compound; symmetry; functional; cell volume [Å³]; number of atoms in the cell; volume per atom [Å³]
KTaF6 (potassium hexafluorotantalate); P4_2/mcm; mBEEF; 267.5; 16; 16.72